{"compound": "Be2Zn5S5Te2", "space_group": "R3m, no. 160", "method": "PBEsol", "unit cell volume (hexagonal axes) [Å³]": 845.6, "number of formula units Z": 3, "volume per atom [Å³]": 20.13}